Simulation summary

Task: estimate the r2SCAN+rVV10 result for monoclinic P2Te4O13 in No. 14.
Answer: mean Bader basin volume (P) 2.8 Å³, mean Bader basin volume (Te) 15.8 Å³ and mean Bader basin volume (O) 14.6 Å³

Q: What does DFT-r2SCAN give for cubic YIrPdIn in No. 216?
A: The mean Bader basin volume (Y) is 13.4 Å³, the mean Bader basin volume (Ir) is 24.5 Å³, the mean Bader basin volume (Pd) is 19.8 Å³ and the mean Bader basin volume (In) is 17.2 Å³.

Task: estimate the r2SCAN+rVV10 result for monoclinic K2Ce2PuS6 in No. 12.
Answer: mean Bader basin volume (K) 22.1 Å³, mean Bader basin volume (Ce) 19.5 Å³, mean Bader basin volume (Pu) 20.4 Å³ and mean Bader basin volume (S) 35.0 Å³

Q: What does DFT-r2SCAN give for monoclinic NaSO2 in No. 13?
A: The mean Bader basin volume (Na) is 8.6 Å³, the mean Bader basin volume (S) is 16.2 Å³ and the mean Bader basin volume (O) is 17.2 Å³.

Q: What does r2SCAN+U give for trigonal Rb3Cd2NiF9 in No. 164?
A: The mean Bader basin volume (Rb) is 23.9 Å³, the mean Bader basin volume (Cd) is 13.6 Å³, the mean Bader basin volume (Ni) is 8.7 Å³ and the mean Bader basin volume (F) is 14.4 Å³.

Q: What does DFT-r2SCAN give for monoclinic Y4AuPSe2 in No. 10?
A: The mean Bader basin volume (Y) is 15.7 Å³, the mean Bader basin volume (Au) is 35.1 Å³, the mean Bader basin volume (P) is 31.5 Å³ and the mean Bader basin volume (Se) is 32.3 Å³.

Q: What does DFT-r2SCAN give for rhombohedral NbCo2Ni in No. 166?
A: The mean Bader basin volume (Nb) is 12.2 Å³, the mean Bader basin volume (Co) is 11.7 Å³ and the mean Bader basin volume (Ni) is 11.9 Å³.

Task: estimate the DFT-r2SCAN result for monoclinic Ra2PoO5 in No. 15.
Answer: mean Bader basin volume (Ra) 27.5 Å³, mean Bader basin volume (Po) 12.3 Å³ and mean Bader basin volume (O) 15.4 Å³